First-principles data

compound, symmetry, method, adhesion energy per unit area on MgO(001) at the r²SCAN+rVV10 level [J/m^2], wetting ratio W_ad/2γ with MgO(001) (r²SCAN+rVV10)
Cu₂ScZn₄, #139, r²SCAN+rVV10, 0.73, 0.25